Compound; Symmetry; Functional; Result
Sc6Sn2O; Fm-3m; mBEEF; unit-cell volume (Z = 4) 720.0 Å³
PtWSe2Te2; Pm; rev-vdW-DF2; "conventional cell volume 143.5 Å³; number of atoms in the cell 6"
scandium(III) telluride (Sc2Te3); R-3; DFT-PBEsol; "unit cell volume (hexagonal axes) 862.6 Å³; number of atoms in the cell 30; volume per atom 28.75 Å³"
Ta3W5; Pmmm; optB88-vdW; "volume of the unit cell (Z = 1) 134.5 Å³; volume per atom 16.81 Å³"
La21Fe8C12Sb7; Fm-3m; DFT-r2SCAN; conventional cell volume (Z = 4) 4508 Å³
Ba2CaZrH2O4; P4/mbm; DFT-r2SCAN; unit cell volume (Z = 2) 312.4 Å³
NaAg2AlF6; R-3; DFT-r2SCAN; unit cell volume (hexagonal axes, Z = 3) 371.1 Å³
MgCdS2; P3m1; DFT-r2SCAN; cell volume V (4 atoms) 96.05 Å³
HfMoCu; P4/nmm; DFT-HSE06; volume of the unit cell (6 atoms) 97.40 Å³
Nb2Ga3Al5Si2; P321; DFT-PBEsol; "volume of the unit cell 186.0 Å³; number of formula units Z 1; volume per atom 15.50 Å³"
Lu3Sc5Te; P-62m; DFT-r2SCAN; "cell volume 233.2 Å³; number of atoms in the cell 9; volume per atom 25.91 Å³"
lutetium oxyselenide (Lu2O2Se); P-3m1; r2SCAN+rVV10; "conventional cell volume 80.90 Å³; number of formula units Z 1"